- Y3Cu3Ga (space group C2/m, No. 12): r2SCAN field gradient Vzz (Ga) 5.21 ×10²¹ V/m², field gradient's asymmetry (Ga) 0.36, quadrupole coupling size (Ga) 21.6 MHz, highest NQR line (Ga) 11.0 MHz
- Cs2RbBi2Br9 (space group P321, No. 150): r2SCAN+rVV10 distance to the next valence band 0.45 eV
- Ag5BrI4 (space group I4/mmm, No. 139), in the Na5BrI4 lattice: r2SCAN theoretical band gap 1.40 eV
- Ga2SbP (space group I-42d, No. 122), antisite phosphorus on the antimony sublattice (P_{Sb}), under the most favorable growth conditions for the defect: r2SCAN with HSE06 band edges formation energy with Fermi level in mid gap 0.18 eV
- monolayer PtSe2 stacked on monolayer HfNBr: r2SCAN+rVV10 with HSE06 band edges (remark: this method failed a lab check: barrier for holes) hole barrier from the lower sheet into the upper -1.17 eV
- R-3m CuAlO2(01-12) on I4/mmm Ba2ZnN2(001): r2SCAN+rVV10 with HSE06 band edges valence offset (film less substrate) -1.12 eV, conduction offset (film less substrate) 1.20 eV
- uranyl hydroxide (UO2(OH)2) (space group Cmce, No. 64): r2SCAN+SOC r2SCAN gap with the coupling 1.93 eV
- Sc2InS (space group R-3m, No. 166): PBEsol elastic Debye temperature 371.4 K